Q: What does r2SCAN+rVV10 with HSE06 band edges give for Mo on W's site in WMoS4 (P-6m2) (in the growth that favours it most)?
A: The E_form (EF at midgap) is -0.06 eV.

Task: estimate the r2SCAN with HSE06 band edges result for nitrogen on the oxygen site in B6 Ca1 O18 Sr6 Zr1 (R3̄, No. 148) (18f position, fractional coordinates 0.04, 0.16, 0.38, synthesis conditions most favouring the defect).
Answer: E_form (EF at midgap) 1.75 eV

Task: estimate the r2SCAN+rVV10 with HSE06 band edges result for fluorine on the tellurium site in tetradymite-type Sb₂Te₂Se (growth conditions most conducive to defect formation) (remark: further charges may be stable).
Answer: E_form (EF at midgap) 1.06 eV

Task: estimate the r2SCAN+rVV10 with HSE06 band edges result for tin on the antimony site in Sb1 Se3 Y1 (P2₁/m, No. 11) (growth conditions most conducive to defect formation).
Answer: E_form (EF at midgap) 0.09 eV

Task: estimate the r2SCAN with HSE06 band edges result for gallium on the germanium site in orthorhombic Ru₂Ge₃ (Wyckoff position 8d at (0.17, 0.07, 0.59), chemical potential limit that minimizes the defect formation energy).
Answer: E_form (EF at midgap) -0.26 eV

Task: estimate the r2SCAN+rVV10 with HSE06 band edges result for strontium on the potassium site in K1 Rb1 S1 (Pnma, No. 62) (growth conditions most conducive to defect formation).
Answer: E_form (EF at midgap) -0.43 eV

Q: What does r2SCAN+rVV10 with HSE06 band edges give for F on Se's site in MgZnSe2 (P-4m2) (in the growth that favours it most)?
A: The E_form (EF at midgap) is 1.15 eV.

Q: What does r2SCAN with HSE06 band edges give for bromine on the selenium site in F1 La1 Se1 (P6₃/mmc, No. 194) (growth conditions most conducive to defect formation) (remark: further charges may be stable)?
A: The E_form (EF at midgap) is -1.02 eV.

Q: What does r2SCAN+rVV10 with HSE06 band edges give for oxygen on the chlorine site in C₈H₂₀Cl₄N₂Pb (P2₁/c, No. 14) (4e (0.23, 0.07, 0.15), μi from equilibrium with the host's decomposition phases) (remark: further charges may be stable; By its imaginary polar vibration the perfect crystal would distort at 0 K, and these numbers are for the undistorted form)?
A: The E_form (EF at midgap) is 1.00 eV.

Q: What does r2SCAN with HSE06 band edges give for antimony on the tin site in Cu1 S7 Sn1 Tb3 (P6₃, No. 173) (growth conditions most conducive to defect formation)?
A: The E_form (EF at midgap) is 1.02 eV.

Q: What does r2SCAN with HSE06 band edges give for zirconium on the lutetium site in Lu₃Ga₅O₁₂ garnet (growth conditions most conducive to defect formation) (remark: further charges may be stable)?
A: The E_form (EF at midgap) is -0.48 eV.

Q: What does r2SCAN+rVV10 with HSE06 band edges give for strontium on the magnesium site in Bi2 Mg2 Sr1 (P3̄m1, No. 164) (growth conditions most conducive to defect formation)?
A: The E_form (EF at midgap) is 0.89 eV.